crystal, symmetry, theory, bulk modulus [GPa]
fluoborite (Mg3(BO3)F3), -, r²SCAN, 117
BaCu2O4, I41/a, r²SCAN, 115
La4Ir2Au, R-3m, r2SCAN+rVV10, 38
WAlP, I4mm, r²SCAN, 187
EuCr2As2, I4/mmm, r²SCAN, 62
YRuZn4, F-43m, HSE06, 114
Y6SnGe2S3, C2/m, r²SCAN, 71
ScMgAl, P6_3/mmc, r²SCAN, 67
YZn3, Pmmn, r²SCAN, 80
HfBi2, P4/nmm, r²SCAN, 79
TaTi3V6W2, R3m, PET-OMAD-S (machine-learned potential), 165
LuH2S2Cl, P2_1/m, PBEsol, 25